First-principles data

Formula, Symmetry, Method, Result
orthorhombic K1 O6 Sc1 Zr2, Amm2, GGA-PBEsol, cell volume V 278.6 Å³; number of formula units Z 2; volume per atom 13.93 Å³
tetragonal Ag1 Pt5 Si1, P4/mmm, r²SCAN, unit cell volume 109.4 Å³; number of formula units Z 1
trigonal Hf7 S24 Sb4 Ta1 Tl3, P312, r²SCAN, unit cell volume (39 atoms) 1118 Å³
tetragonal Ag1 Bi1 Sr1, I41md, r²SCAN, unit cell volume 378.6 Å³; number of atoms in the cell 12
monoclinic Ca1 Ge1 Pd1, P21/c, r²SCAN, unit cell volume 246.9 Å³; number of atoms in the cell 12
triclinic As4 Co1 Fe1 Rh1 Sb1, P1, r2SCAN+rVV10, conventional cell volume (80 atoms) 1327 Å³
tetragonal B1 Ga2 Li3 S4 Te2, I-42d, r²SCAN, volume of the conventional unit cell 1013 Å³; number of atoms in the cell 48; volume per atom 21.10 Å³
tetragonal Hf1 In5 Ru1, P4/mmm, r²SCAN, unit cell volume (Z = 1) 150.4 Å³
tetragonal Mo2 Pt1 Rh1, P4/mmm, vdW-DF2, unit cell volume (Z = 1) 65.04 Å³
trigonal ordered Cd0.5Hg0.5S0.75Se0.25, P3m1, CHGNet 0.3.0 (machine-learned potential), cell volume 219.9 Å³; number of atoms in the cell 8; volume per atom 27.49 Å³
rhombohedral ordered Sc0.5Ga0.5N, R-3m, SevenNet-0 (machine-learned potential), unit-cell volume (hexagonal axes) 252.5 Å³; number of atoms in the cell 24; volume per atom 10.52 Å³
Ba2CuZrN3, P4/nmm, r2SCAN+rVV10, volume of the unit cell (14 atoms) 265.4 Å³
Cu8Sn, I4/mmm, GGA-PBEsol, volume of the unit cell 223.6 Å³; number of atoms in the cell 18
rhombohedral Al2 Lu1 O6 Y1, R3, r²SCAN, "cell volume V (hexagonal axes, 30 atoms) 300.9 Å³; volume per atom 10.03 Å³"
orthorhombic ordered Ge1.5Si1.5C, Pmm2, DFT-LDA, unit cell volume 124.0 Å³; number of atoms in the cell 8; volume per atom 15.50 Å³
tetragonal ordered Rb0.5Na0.5LiSe, P4mm, r2SCAN+D3(BJ), unit cell volume (6 atoms) 143.7 Å³
Ta5Nb3Pt4, I4mm, PET-OMat-S (machine-learned potential), unit cell volume 419.2 Å³; number of formula units Z 2
Y2IrSn2, C2/m, r²SCAN, unit cell volume 482.4 Å³; number of formula units Z 4; volume per atom 24.12 Å³
monoclinic C2 N2 Ni1 S2, C2/m, rVV10, unit-cell volume (14 atoms) 224.2 Å³
TiS2, P-3m1, PBE+D3(BJ), unit cell volume (Z = 1) 53.78 Å³; volume per atom 17.93 Å³
millerite (NiS), -, RPBE, volume of the unit cell (hexagonal axes) 257.2 Å³; number of formula units Z 9
orthorhombic Al5 Nb1 Ti2, Pmm2, GGA-PBE, unit-cell volume (Z = 1) 129.3 Å³
pyrochlore Lu2Zr2O7, Fd-3m, r²SCAN, volume of the unit cell 1129 Å³; number of formula units Z 8
trigonal N6 Ti2 W3 Zr1, P3m1, GGA-PBEsol, unit cell volume 121.1 Å³; number of formula units Z 1
trigonal Mo3 N4 W1, P-3m1, r²SCAN, cell volume V 160.5 Å³; number of formula units Z 2
orthorhombic Ca3 Cu4 Si4, Immm, r²SCAN, volume of the conventional unit cell 398.0 Å³; number of atoms in the cell 22
Ca2ZrTiO6, Fm-3m, r²SCAN, cell volume 506.1 Å³; number of formula units Z 4
hexagonal B2 Cr1, P63/mmc, SevenNet-l3i5 (machine-learned potential), cell volume V 97.11 Å³; number of formula units Z 4
monoclinic As4 F3 N3, C2/m, SevenNet-0 (machine-learned potential), cell volume V (Z = 2) 271.2 Å³
orthorhombic As1 In3 Te2, Immm, r²SCAN, unit cell volume (Z = 2) 330.6 Å³; volume per atom 27.55 Å³
monoclinic Ba1 O3 Pt1 Sr1, C2/m, r2SCAN+rVV10, cell volume V (24 atoms) 389.0 Å³
H-form P4O10, -, revPBE+D3, volume of the unit cell (hexagonal axes) 1196 Å³; number of formula units Z 6